First-principles data

| compound | space group | system | theory | remark | result |
|---|---|---|---|---|---|
| BeCdSi$_2$As$_4$ | I-4, #82 | - | r2SCANh | - | theoretical E$_g$^dir 1.97 eV; theoretical fundamental gap including spin–orbit effects 1.83 eV; density ρ 4.66 g/cm^3; signed distance to the hull of all other phases (positive above) 44 meV/atom |
| HfTiZnIn | P4mm, #99 | - | r²SCAN | - | net magnetization 0.20 T; spin polarization P at the Fermi energy -23 % |
| MgZrIn$_6$ | P4/mmm, #123 | - | PET-MAD-S 1.6 (machine-learned potential) | - | lowest zone-center optical phonon frequency (negative if imaginary) 61.29 cm^-1 |
| AgZnF$_3$ | Pm-3m, #221 | - | r²SCAN | - | mean Ag Bader volume 19.1 Å³; mean Zn Bader volume 7.9 Å³; mean F Bader volume 12.1 Å³ |
| AgCu2PS4 | Pmn21 | Ag 3d core level, reference: silver, in space group 225 | r²SCAN | - | core-level-to-VBM binding energy difference 367.97 eV; XPS chemical shift -0.33 eV; initial-state CLS -1.16 eV; final-state screening contribution to the chemical shift 0.84 eV |
| W$_3$MoS$_8$ | P-6m2, #187 | - | r2SCAN and r2SCAN+rVV10 | - | maximum polar-mode LO frequency ω$_{LO}$ 473 cm^-1 |
| film of Au(111) on Sr$_2$TiO$_4$(001) | - | - | r2SCAN+rVV10 with HSE06 band edges | - | Schottky barrier to the conduction band 1.84 eV |
| CsU$_2$S$_4$ | P2/m, #10 | - | r2SCAN+rVV10 | - | theoretical fundamental gap including spin–orbit effects 0.00 eV |
| RbCm(SO$_4$)$_2$ | P2/c, #13 | - | r²SCAN | - | absolute local spin moment on curium including SOC 6.28 μ_B |
| Mg$_2$Si(110) (Fm-3m)/Ge(110) (Fd-3m), fit 3 | - | - | r2SCAN+rVV10 | - | work of separation 1.63 J m-2; shortest interfacial contact distance 2.43 Å; interface dipole potential -0.735 eV |
| Y2In2SeS3 | P3m1 | - | r2SCAN+rVV10 shifted to the HSE06 gap | - | theoretical absorption threshold measured from the band-gap energy 1.16 eV; threshold energy for direct absorption of 10 per micrometer 2.87 eV; linear absorption coefficient (direct transitions, 589 nm) 0.00 per μm; ideal PCE at 0.5 μm absorber thickness (direct transitions only) 5.8 % |
| C15 NbCr$_2$ | Fd-3m, #227 | absolute temperature 600 K | r²SCAN | metallic, and in good metals electrons carry most of the heat; by r2SCAN, their part is 13 W/(m K) at 300 K; the lattice part leaves out scattering by electrons, so may be too high | lattice heat conductivity 20 W/(m K); phonon thermal conductivity of the isotopically pure crystal 20 W/(m K); κ$_{ph}$ with boundary scattering for 100 nm grains 14 W/(m K); phonon thermal diffusivity D$_{ph}$ 6.7 mm²/s; constant-volume heat capacity 2.94 MJ/(m³ K); heat-capacity-weighted mean anharmonic linewidth relative to frequency (%) 0.51 |
| Zr$_2$Pt$_3$Si$_4$ | Cmce, #64 | - | r²SCAN | - | optical reflectivity R at 450 nm 46 %; optical reflectivity R at 550 nm 49 %; optical reflectivity R at 633 nm 53 %; optical reflectivity R at 650 nm 53 % |
| MgNiSn | P4/nmm, #129 | - | r²SCAN | - | plasma frequency ω$_p$ 5.62 eV; square root of the mean-square Fermi velocity 6.32 ×10⁵ m/s; ρ$_{0λ}$ product 10.2 ×10⁻¹⁶ Ω m²; smallest principal plasma frequency 5.12 eV; maximum Drude plasma frequency 5.86 eV; ρλ along the most favorable axis 9.27 ×10⁻¹⁶ Ω m² |
| TaNbWMo | F-43m, #216 | - | r²SCAN | - | enthalpy of formation -0.11 eV per atom |
| FeAm$_4$OS$_6$ | P6$_3$mc, #186 | - | r²SCAN | - | iron 3d density of states at the Fermi energy per eV per iron atom 0.82; americium 6d density of states at the Fermi energy per eV per americium atom 0.10; americium 5f density of states at the Fermi energy per eV per americium atom 1.90; oxygen 2p density of states at the Fermi energy per eV per oxygen atom 0.31; sulfur 3p density of states at the Fermi energy per eV per sulfur atom 0.23 |